* S2 Se2 V1 Zr1 (P-6m2): PBEsol+DMFT electronic heat capacity coefficient 25.596 mJ/(mol K²)
* intermetallic Ti3Au5 (P4/mmm), shear strain of +0.75% between the [001] and [100] directions: PBEsol+DMFT electronic heat capacity coefficient 26.304 mJ/(mol K²)